Computed values

r²SCAN+SOC gives NbRu3 (I4/mmm) a unit cell volume of 116.5 Å³ and a number of formula units Z of 2. PET-OMAD-S (machine-learned potential) predicts that KNaTeBr6 (P312) has a unit cell volume (Z = 1) of 323.5 Å³ and a volume per atom of 35.94 Å³. HSE06 predicts that β-CuSCN (P6₃mc) has a conventional cell volume (8 atoms) of 143.6 Å³. r²SCAN+rVV10 predicts that orthorhombic Hg1 K1 S3 Tm1 (Cmcm) has a cell volume V of 598.1 Å³ and a number of formula units Z of 4. TM predicts that orthorhombic Ag1 Mo1 (Pmma) has a cell volume V of 64.06 Å³, a number of atoms in the cell of 4 and a volume per atom of 16.02 Å³. r²SCAN+rVV10 predicts that monoclinic Be1 Ca1 H4 O4 (Cc) has a volume of the conventional unit cell (40 atoms) of 324.4 Å³ and a volume per atom of 8.110 Å³. LDA predicts that zincblende NbN (F4̄3m) has a cell volume (Z = 4) of 103.6 Å³ and a volume per atom of 12.95 Å³. PBE predicts that rhombohedral Ba1 Cl2 F2 Hg1 (R3̄m) has a cell volume (hexagonal axes) of 494.5 Å³, a number of atoms in the cell of 18 and a volume per atom of 27.47 Å³. LDA predicts that trigonal Ge3 N4 (P31c) has a cell volume of 342.2 Å³ and a number of formula units Z of 4. PBE gives hexagonal As1 Ta1 (P6₃/mmc) a volume of the unit cell (4 atoms) of 70.07 Å³. optB86b-vdW predicts that rhombohedral Cl7 Ga2 In3 (R3) has a unit cell volume (hexagonal axes) of 1100 Å³ and a number of atoms in the cell of 36. HISS gives tetragonal Al2 Ga2 In3 Sb7 (I4̄m2) a conventional cell volume (Z = 2) of 868.6 Å³ and a volume per atom of 31.02 Å³. PBE gives monoclinic S8 Si1 Sn3 (C2) a cell volume of 672.0 Å³, a number of formula units Z of 2 and a volume per atom of 28.00 Å³. MACE-MPA-0 (machine-learned potential) predicts that rhombohedral N2 Ti1 W1 (R3̄m) has a unit cell volume (hexagonal axes, 12 atoms) of 118.3 Å³. MACE-MPA-0 (machine-learned potential) predicts that tetragonal Bi1 Na1 Y1 (I4/mmm) has a cell volume V of 347.1 Å³ and a number of atoms in the cell of 12. r²SCAN predicts that tetragonal Al3 Cr1 Ru1 (P4mm) has a volume of the conventional unit cell (Z = 16) of 1126 Å³.